First-principles data

Au4GaSn2Sb (P2/m); r2SCAN meta-GGA; states at the Fermi level per eV per atom of its element (Sb 5p): 0.69
Ca9In4 (I4/m); r2SCAN meta-GGA; states at the Fermi level per eV per atom of its element (Ca 3d): 0.54; states at the Fermi level per eV per atom of its element (In 5s): 0.017; states at the Fermi level per eV per atom of its element (In 5p): 1.17
V4AuZnC2 (P-6m2, hexagonal); r2SCAN meta-GGA; states at the Fermi level per eV per atom of its element (V 3d): 0.82; states at the Fermi level per eV per atom of its element (Au 5d): 0.083; states at the Fermi level per eV per atom of its element (Zn 3d): 0.013; states at the Fermi level per eV per atom of its element (C 2p): 0.027
Rb3Li2ZnF9 (P-3m1, trigonal); r2SCAN meta-GGA; states at the Fermi level per eV per atom of its element (Zn 3d): 0.52; states at the Fermi level per eV per atom of its element (F 2p): 0.75
LaFe2P2 (I4/mmm, tetragonal); r2SCAN meta-GGA; states at the Fermi level per eV per atom of its element (La 5d): 0.44; states at the Fermi level per eV per atom of its element (La 4f): 0.099; states at the Fermi level per eV per atom of its element (Fe 3d): 0.58; states at the Fermi level per eV per atom of its element (P 3p): 0.10
ZrCu4Al2 (P21/m); r2SCAN meta-GGA; states at the Fermi level per eV per atom of its element (Zr 4d): 1.13; states at the Fermi level per eV per atom of its element (Cu 3d): 0.11; states at the Fermi level per eV per atom of its element (Al 3p): 0.37
HfCrAl6 (P4/mmm, tetragonal); r2SCAN meta-GGA; states at the Fermi level per eV per atom of its element (Hf 5d): 0.48; states at the Fermi level per eV per atom of its element (Cr 3d): 0.39; states at the Fermi level per eV per atom of its element (Al 3p): 0.12
ordered Zr3In0.5Ga0.5 (Pm-3, cubic); r2SCAN meta-GGA; states at the Fermi level per eV per atom of its element (Zr 4d): 1.19; states at the Fermi level per eV per atom of its element (In 5s): 0.032; states at the Fermi level per eV per atom of its element (In 5p): 0.35; states at the Fermi level per eV per atom of its element (Ga 4s): 0.034; states at the Fermi level per eV per atom of its element (Ga 4p): 0.33
Fe2PSe3 (Pm); r2SCAN meta-GGA; states at the Fermi level per eV per atom of its element (Fe 3d): 0.13; states at the Fermi level per eV per atom of its element (P 3p): 0.041; states at the Fermi level per eV per atom of its element (Se 4p): 0.059
AgAu4Bi (F-43m, cubic); r2SCAN meta-GGA; states at the Fermi level per eV per atom of its element (Ag 4d): 0.033; states at the Fermi level per eV per atom of its element (Au 5d): 0.074; states at the Fermi level per eV per atom of its element (Bi 6s): 0.020; states at the Fermi level per eV per atom of its element (Bi 6p): 0.63
NbMnNi4 (C2/m, monoclinic); r2SCAN meta-GGA; states at the Fermi level per eV per atom of its element (Nb 4d): 0.62; states at the Fermi level per eV per atom of its element (Mn 3d): 0.38; states at the Fermi level per eV per atom of its element (Ni 3d): 0.39
Co2Rh5Pt5 (C2/m, monoclinic); r2SCAN meta-GGA; states at the Fermi level per eV per atom of its element (Co 3d): 0.98; states at the Fermi level per eV per atom of its element (Rh 4d): 1.32; states at the Fermi level per eV per atom of its element (Pt 5d): 0.74
MnRuPtZn (F-43m); r2SCAN meta-GGA; states at the Fermi level per eV per atom of its element (Mn 3d): 0.47; states at the Fermi level per eV per atom of its element (Ru 4d): 1.30; states at the Fermi level per eV per atom of its element (Pt 5d): 0.30; states at the Fermi level per eV per atom of its element (Zn 3d): 0.021
LaMg2Zn2In2 (R-3m, rhombohedral); r2SCAN meta-GGA; states at the Fermi level per eV per atom of its element (La 5d): 0.70; states at the Fermi level per eV per atom of its element (La 4f): 0.065; states at the Fermi level per eV per atom of its element (Zn 3d): 0.006; states at the Fermi level per eV per atom of its element (In 5s): 0.007; states at the Fermi level per eV per atom of its element (In 5p): 0.24
ScCo2B2 (I4/mmm, tetragonal); r2SCAN meta-GGA; states at the Fermi level per eV per atom of its element (Sc 3d): 0.38; states at the Fermi level per eV per atom of its element (Co 3d): 0.48; states at the Fermi level per eV per atom of its element (B 2p): 0.16
FePdPt2 (R3m, rhombohedral); r2SCAN meta-GGA; states at the Fermi level per eV per atom of its element (Fe 3d): 0.91; states at the Fermi level per eV per atom of its element (Pd 4d): 0.75; states at the Fermi level per eV per atom of its element (Pt 5d): 0.55